First-principles data

PET-OMat-S (machine-learned potential) predicts that LuSc3C3 (Cc) has a cell volume V (28 atoms) of 398.1 Å³. CHGNet 0.3.0 (machine-learned potential) gives Al4CO4 (Cmc21) a cell volume V (36 atoms) of 457.0 Å³. r2SCAN predicts that RbAuSe (Cmcm) has a unit cell volume of 395.8 Å³ and a number of formula units Z of 4. r2SCAN gives Nb4NiAs (P4/mcc) a unit-cell volume of 195.7 Å³ and a number of atoms in the cell of 12. LDA predicts that face-centered cubic Ag has a unit cell volume (4 atoms) of 64.30 Å³. PBEsol gives Cd4S2SeTe (Cm) a unit cell volume of 441.3 Å³ and a number of formula units Z of 2. r2SCAN gives Mg3Te2S (Cc) a cell volume of 710.0 Å³ and a number of formula units Z of 4. r2SCAN predicts that 2H-CrS2 has a volume of the conventional unit cell (Z = 2) of 107.3 Å³. PBEsol predicts that TiSiO4 (I-4m2) has a volume of the conventional unit cell (Z = 2) of 120.4 Å³. SevenNet-l3i5 (machine-learned potential) gives Pb4BiSbBr2 (P2/m) a volume of the conventional unit cell (8 atoms) of 282.3 Å³. WC gives CuF3 (P6322) a unit cell volume (Z = 2) of 85.52 Å³. r2SCAN predicts that Cu3Au-type Pt3Zn has a cell volume of 59.08 Å³ and a number of formula units Z of 1. r²SCAN+U gives CaAl2(PO4)2F2 (C2) a unit cell volume of 328.8 Å³ and a number of atoms in the cell of 30. r2SCAN predicts that La2FeSb4 (P-4m2) has a volume of the conventional unit cell of 200.1 Å³ and a number of atoms in the cell of 7. MACE-MPA-0 (machine-learned potential) predicts that chalcopyrite CuAlS2 has a cell volume V of 301.2 Å³ and a number of atoms in the cell of 16. r²SCAN+rVV10 predicts that Y2C3Te (C2/m) has a cell volume V (Z = 2) of 271.3 Å³ and a volume per atom of 22.61 Å³. r2SCAN gives GdCu5In (R-3m) a unit cell volume (hexagonal axes, Z = 6) of 644.7 Å³ and a volume per atom of 15.35 Å³. r²SCAN+rVV10 gives CrI3 (R-3) a unit cell volume (hexagonal axes, Z = 6) of 819.1 Å³. r²SCAN+rVV10 predicts that KPbSbBr6 (P-31c) has a volume of the unit cell of 661.9 Å³, a number of formula units Z of 2 and a volume per atom of 36.77 Å³. r²SCAN+rVV10 gives Rb3InBr4 (I4/mmm) a cell volume V (16 atoms) of 620.2 Å³. HSE12+SOC predicts that CaAuLi3 (I4mm) has a unit cell volume (Z = 2) of 230.1 Å³. PBEsol predicts that AgAuCuSbTe4 (P222) has a unit cell volume of 205.8 Å³ and a number of atoms in the cell of 8. r²SCAN+D3(BJ) predicts that B4TeSe3S4 (P1) has a unit cell volume of 283.9 Å³, a number of formula units Z of 1 and a volume per atom of 23.66 Å³. rev-vdW-DF2 predicts that ScBN2 (Cmm2) has a unit-cell volume of 106.1 Å³, a number of atoms in the cell of 8 and a volume per atom of 13.26 Å³. r2SCAN predicts that NaPd6PuO8 (Pm-3) has a cell volume (Z = 1) of 194.2 Å³ and a volume per atom of 12.14 Å³. r2SCAN gives InAlSe2 (P-1) a conventional cell volume of 224.6 Å³, a number of atoms in the cell of 8 and a volume per atom of 28.07 Å³. PBEsol gives VCr2Fe6 (Immm) (remark: doubtful) a volume of the conventional unit cell (18 atoms) of 199.4 Å³. r2SCAN gives Zr2TcAl (P4/mmm) a unit cell volume of 74.04 Å³ and a number of atoms in the cell of 4. PBEsol gives orthorhombic PtSi (Pnma) a cell volume of 119.1 Å³ and a number of atoms in the cell of 8. HISS predicts that CuRhAl2 (P4/mmm) has a volume of the conventional unit cell (4 atoms) of 52.22 Å³ and a volume per atom of 13.06 Å³. PET-OMat-S (machine-learned potential) predicts that Sr2PtCuAl4 (Pm) has a cell volume V (8 atoms) of 175.9 Å³. r²SCAN+D3(BJ) predicts that ClF (P21/c) has a volume of the unit cell (Z = 4) of 147.4 Å³.